First-principles data

Compound & Space group & Functional & Result \\
\hline
titanium(III) nitride (TiN) & - & DFT (LDA) & unit cell volume (Z = 4) 72.65 Å³; volume per atom 9.081 Å³ \\
Mo$_{2}$Nb$_{4}$Ti$_{3}$ & P$\bar{3}$m1 & r²SCAN+SOC & unit cell volume 153.1 Å³; number of formula units Z 1 \\